{"compound": "Ir1 Sc1 Si2", "space_group": "Pnma, orthorhombic", "method": "r2SCAN", "crystal density [g/cm^3]": 8.00, "signed distance to the hull of all other phases (positive above) [meV per atom]": 6, "cohesive energy per atom [eV atom⁻¹]": 6.06, "Fermi-level density of states [per eV per atom]": 0.15}
{"compound": "NaTl", "space_group": "Cmcm", "method": "r2SCAN", "remark": "elastically unstable", "crystal density [g/cm^3]": 6.41}